Simulation summary

HSE06 predicts that orthorhombic WY$_{3}$O$_{7}$ in C222$_{1}$ (remark: without spin-orbit coupling) has a HSE06 conduction-band complexity factor of 0.5, a smallest principal electron effective mass (HSE06) of 0.65 m₀, an effective mass m* of electrons along the axis of largest mass from the HSE06 hybrid functional of 1.69 m₀, a HSE06 minimum direct CB1–CB2 splitting near the CBM of 0.54 eV, an assured electron complexity factor (HSE06) of 0.5 and an assured HSE06 electron DOS effective mass of 0.65 m₀.